- La4Zn2O (lanthanum zinc oxide) (I4/mmm): r²SCAN bulk modulus B_0 58 GPa
- AlRhF6 (R-3): DFT-LDA bulk modulus B_0 64 GPa
- Mg2W3O8 (magnesium tungsten oxide) (P213): r²SCAN bulk modulus B_0 152 GPa
- Ca-Pd-Au-Zn compound Ca2PdAu3Zn4 (P-4m2): r²SCAN bulk modulus B_0 82 GPa
- La2Mg3Rh2 (C2/m): r²SCAN bulk modulus B_0 62 GPa
- Er3CuGeS7 (P63): r²SCAN bulk modulus B_0 68 GPa
- Cs2K2PtC2I2 (C2/m): r²SCAN+rVV10 bulk modulus B_0 21 GPa
- Pd-Cu-Au compound PdCu2Au6 (C2/m): r²SCAN bulk modulus B_0 159 GPa